First-principles data

Formula & Space group & Functional & Maximum magnetic moment on an individual atom [Bohr magnetons] & μ_0M_s [T] & abs((N_↑ − N_↓)/(N_↑ + N_↓)) at E$_{F}$ [%] & Ferromagnetic stabilization energy relative to the lowest competing magnetic order [meV per magnetic atom] \\
\hline
lead manganese thorium oxide (PbMn$_{2}$ThO$_{6}$) & Pmc2$_{1}$ & r2SCAN+rVV10 & 3.38 & 0.78 & 100 & 23 \\